Calculations on Cd MOF-74 with Mg on 3 of six sites and F on its rings with the DFT code (rVV10) yield a binding energy E$_b$ of adsorbed PH$_3$ of 83.7 kJ/mol, a density ρ of 1.28 g/cm^3, a D$_i$ of 11.8 Å and a largest free sphere diameter of 10 Å.